{"compound": "Ba3 Cl1 Ga1 S4", "space_group": "Pnma", "method": "r²SCAN+rVV10", "G [GPa]": 22.2, "Young's modulus [GPa]": 57.3, "Poisson's ratio σ": 0.29, "crystal density [g/cm³]": 4.34, "hydrostatic bulk modulus [GPa]": 45.1, "Ranganathan–Ostoja-Starzewski anisotropy index": 0.17}
{"compound": "Ga1 Hg1 In1 S4", "space_group": "I-4", "system": "superlattice, 1/1 stacking", "method": "DFT-PBEsol", "me* [m_0]": 0.17}
{"compound": "P1 Rh1 Te1", "space_group": "Pbca", "system": "absolute temperature 600 K", "method": "DFT-r2SCAN", "κL [W/(m·K)]": 9.5, "isotope-pure lattice thermal conductivity (LTC) [W/(m·K)]": 9.8, "κph with boundary scattering for 100 nm grains [W/(m·K)]": 5.9, "thermal diffusivity α (lattice only) [mm²/s]": 4.5, "constant-volume heat capacity [MJ/(m³ K)]": 2.12, "anharmonic phonon linewidth as a percentage of phonon frequency (weighted by heat capacity)": 0.66}
{"compound": "Au1 Ir1 Ni1 Ta1", "space_group": "I-4m2", "method": "MACE-MPA-0 (machine-learned potential)", "volume per atom [A^3/atom]": 15.0}
{"compound": "Er1 Na1 O2", "space_group": "C2/c", "system": "missing Er atom (V_{Er}), 4e site at (0, 0.31, 0.25), most favorable growth conditions for the defect", "method": "r²SCAN with HSE06 band edges", "remark": "further charges may be stable", "formation energy ΔEf with the Fermi level at the center of the bandgap [eV]": 0.49}
{"compound": "ordered SrBr0.75Cl1.25", "space_group": "Pm", "system": "applied [100]–[010] shear of +5.4%", "method": "HSE06+BSE", "BSE refractive index at 589 nm": 1.862}
{"compound": "C16H11Cl2NO4", "space_group": "P-1", "method": "r²SCAN+rVV10", "heat of formation [eV per atom]": -0.21}
{"compound": "Ta(110) on B-ended NbB2(0001) (aluminium diboride structure)", "method": "r²SCAN+rVV10", "remark": "this method failed its lab check", "interface separation energy [J/m^2]": 6.61, "min(W_sep, 2γ_metal) [J/m^2]": 5.72, "contact angle [°]": 0}
{"compound": "Cs1 Mn1 Na2 O4", "space_group": "I-42m", "method": "r²SCAN with spin–orbit coupling", "μ_orb of Mn (spins ∥ c) [μ_B]": -0.022}
{"compound": "chalcopyrite CuInS2", "system": "+1.5% equibiaxial strain in (001)", "method": "vdW-DF-cx", "remark": "doubtful: the gap is so narrow that the bands may be crossed or inverted", "computed Eg (direct) [eV]": 0.056, "observed": "unstrained CuInS2 (tetragonal, I-42d): band gap 1.5 eV (direct)"}
{"compound": "Cr6 Nb1 V5", "space_group": "Immm", "method": "DFT-r2SCAN", "principal EFG component Vzz at the Nb site [×10²¹ V/m²]": 1.37, "niobium electric field gradient (EFG) asymmetry parameter": 0.52, "magnitude of the Nb quadrupole coupling constant [MHz]": 10.6, "maximum niobium nuclear quadrupole resonance (NQR) frequency [MHz]": 1.72}
{"compound": "In6 S7", "space_group": "P21/m", "method": "DFT-r2SCAN", "formation energy relative to the convex hull [meV per atom]": 23, "cohesive energy per atom [eV per atom]": 3.40, "crystal density [g/cm³]": 4.98}
{"compound": "Ag2 Cd1 Si1 Te4", "space_group": "I-42m", "method": "DFT-r2SCAN", "lattice parameter a [angstrom]": 6.307, "c-axis length [angstrom]": 12.70, "crystal density [g/cm³]": 5.698, "mean NN distance [angstrom]": 2.642}
{"compound": "O2 Ru1", "space_group": "Pbcn", "method": "DFT-r2SCAN", "optical absorption per unit volume of a small spherical particle in water between 400 and 700 nm [μm²/μm³]": 25, "optical absorption per unit volume of a small spherical particle in water between 700 and 1350 nm [μm²/μm³]": 6.6}
{"compound": "Ca3 In1 Ni3", "space_group": "Cmcm", "method": "DFT-r2SCAN", "DOS at EF [per eV per atom]": 0.52}
{"compound": "B2 Cu1 F8 Tl1", "space_group": "R-3", "method": "r²SCAN with spin–orbit coupling", "VB spin splitting [meV]": 0.00, "valence-band spin-splitting strength αv [eV Å]": 0.00, "SOC-induced conduction-band spin splitting [meV]": 0.00, "spin-splitting strength α in the conduction band [eV Å]": 0.00}